DFT results

crystal & symmetry & theory & absolute value of the nuclear quadrupole coupling constant of aluminum [MHz] & highest-frequency Al NQR line [MHz] \\
\hline
La8CoAl2 & C2/m & DFT (r2SCAN) & 4.06 & 1.11 \\